First-principles data

r2SCAN+rVV10 predicts that Cu1 In3 Te5 (Cm, #8) has a volume of the unit cell (Z = 6) of 1736 Å³.
PBEsol predicts that zircon-type YVO4 has a volume of the conventional unit cell of 315.6 Å³ and a number of atoms in the cell of 24.
LDA predicts that NbO2 (I41/amd) has a cell volume V (12 atoms) of 134.9 Å³.
r2SCAN+U gives Cl8 Fe6 O5 (C2/m, #12) a cell volume of 804.5 Å³, a number of atoms in the cell of 38 and a volume per atom of 21.17 Å³.